Ga4BAs3Sb2 (No. 8) / HSEsol+SOC / computed minimum direct band gap: 1.148 eV / harmonic mean of the directional hole effective masses: 0.133 m_0
Ta3AsP2 (11-20) (No. 187), 8.3 Å film / DFT-PBEsol / DOS within ~0.2 eV of EF: 0.530 states/eV per atom